* sulphur (Pbam): LDA volume of the conventional unit cell (4 atoms) 75.30 Å³
* gallium orthotantalate (I-4m2): r2SCAN unit cell volume (12 atoms) 145.5 Å³, volume per atom 12.12 Å³
* Mg2Cd2Zn2Te5S (C2): PBEsol unit cell volume 715.7 Å³, number of formula units Z 2
* Al2ZrN3 (P3m1): r2SCAN unit cell volume 859.6 Å³, number of atoms in the cell 78